First-principles data

DFT-r2SCAN run on monoclinic KBe2H5 [C2, No. 5] finished: calculated lowest direct bandgap = 5.87 eV
DFT-r2SCAN run on hexagonal Zn3Al4 [P6/mmm, No. 191] finished: Vzz at the Zn nucleus = 3.17 ×10²¹ V/m², asymmetry parameter of the electric field gradient at Zn = 0.55, Zn quadrupolar coupling constant CQ (absolute value) = 9.34 MHz, highest NQR transition frequency for Zn = 2.66 MHz
DFT-HSE06 run on rhombohedral ordered Cd0.2Zn0.8Se [R3m, No. 160], (0001) in-plane biaxial strain of -2.25% finished: minimum optical phonon frequency ω_min at the Γ point (imaginary modes negative) = 31.24 cm^-1
mBEEF run on HfPt2Ga [P63/mmc] finished: D(E) averaged from about 0.2 eV below to about 0.2 eV above EF = 0.392 states/eV per atom
DFT-r2SCAN run on Pd2US4 [I41/a] finished: average Bader volume of Pd = 17.2 Å3, average Bader volume of U = 19.1 Å3, average Bader volume of S = 20.9 Å3
r2SCAN+U run on defect pyrochlore CsFe2F6 [Pnma, No. 62] finished: average self-force constant of Cs = 24 N/m, average self-force constant of Fe = 264 N/m, average self-force constant of F = 108 N/m
PET-OMat-S (machine-learned potential) run on cubic ordered K0.75Na0.25NbO3 [Im-3m, No. 229], (111) biaxial strain, ε∥ = -3.6%, ε⊥ = 0 finished: strain energy per atom = 46.09 meV/atom, mean in-plane stress (negative in compression) = -16.81 GPa
PET-OMat-S+D3(BJ) (machine-learned potential) run on SnHgSe2, two-dimensional structure, bilayer, parallel stacking, Se above a hollow site finished: binding energy per unit area between the two layers = 0.349 J m⁻²